DFT results

At the r²SCAN level, NbHfO3N [P2_1] shows a volume of 11 Å³ per atom.